Computed values

formula & space group & method & result \\
\hline
YCu4P3 & P4/nmm & r²SCAN & energy above hull 61 meV/atom; cohesive energy 4.24 eV/atom; states at Fermi level 0.14 per eV per atom; unenhanced Sommerfeld coefficient 2.56 mJ/(mol K²); density 6.20 g/cm³ \\
La2Sn5Ge & I4mm & r²SCAN & energy above hull 39 meV/atom; cohesive energy 4.03 eV/atom; states at Fermi level 0.41 per eV per atom; unenhanced Sommerfeld coefficient 7.76 mJ/(mol K²); density 7.23 g/cm³; formation energy with spin-orbit coupling -0.526 eV/atom \\
Ag3Ga6Al & P-3m1 & r²SCAN & energy above hull 85 meV/atom; cohesive energy 2.86 eV/atom; states at Fermi level 0.27 per eV per atom; unenhanced Sommerfeld coefficient 6.4 mJ/(mol K²); density 7.46 g/cm³ \\
GdMnFeSi2 & I-4m2 & r²SCAN & energy above hull 1 meV/atom; cohesive energy 4.83 eV/atom; states at Fermi level 0.21 per eV per atom; unenhanced Sommerfeld coefficient 2.45 mJ/(mol K²); density 6.66 g/cm³ \\
Cr8N & P42/mnm & r²SCAN & energy above hull 104 meV/atom; cohesive energy 3.72 eV/atom; states at Fermi level 0.47 per eV per atom; unenhanced Sommerfeld coefficient 9.90 mJ/(mol K²); density 6.52 g/cm³ \\
CuNbS3 & Cmcm & r²SCAN & energy above hull 79 meV/atom; cohesive energy 4.65 eV/atom; states at Fermi level 0.07 per eV per atom; unenhanced Sommerfeld coefficient 0.85 mJ/(mol K²); density 5.06 g/cm³ \\
Ca2RuCu3Ge4 & P-4m2 & r²SCAN & energy above hull 59 meV/atom; cohesive energy 4.16 eV/atom; states at Fermi level 0.49 per eV per atom; unenhanced Sommerfeld coefficient 11.6 mJ/(mol K²); density 6.36 g/cm³ \\
La4Bi2N2Se & C2/m & r²SCAN+rVV10 & energy above hull 51 meV/atom; cohesive energy 5.38 eV/atom; states at Fermi level 0.23 per eV per atom; unenhanced Sommerfeld coefficient 4.86 mJ/(mol K²); density 6.75 g/cm³; formation energy with spin-orbit coupling -1.575 eV/atom \\
LiPrGe2 & Pnma & r²SCAN & energy above hull 0.0 meV/atom; states at Fermi level 0.27 per eV per atom; unenhanced Sommerfeld coefficient 2.52 mJ/(mol K²); density 5.79 g/cm³ \\
La4SbAs2Te & P2/m & r²SCAN+rVV10 & energy above hull 4 meV/atom; cohesive energy 5.34 eV/atom; states at Fermi level 0.29 per eV per atom; unenhanced Sommerfeld coefficient 5.44 mJ/(mol K²); density 6.25 g/cm³; formation energy with spin-orbit coupling -1.801 eV/atom \\
GdAuSn & P63mc & r²SCAN & energy above hull 33 meV/atom; cohesive energy 4.45 eV/atom; states at Fermi level 0.12 per eV per atom; unenhanced Sommerfeld coefficient 0.84 mJ/(mol K²); density 10.94 g/cm³; formation energy with spin-orbit coupling -0.899 eV/atom \\
Nb3Mn2Ga3 & Immm & r²SCAN & energy above hull 120 meV/atom; cohesive energy 4.52 eV/atom; states at Fermi level 0.51 per eV per atom; unenhanced Sommerfeld coefficient 9.68 mJ/(mol K²); density 7.86 g/cm³ \\